Calculated properties

Formula & Symmetry & Theory & Lowest optical phonon at the zone centre (negative if imaginary) [cm⁻¹] \\
\hline
Sr4SeTe3 & Cmmm & PBEsol & 50.59 \\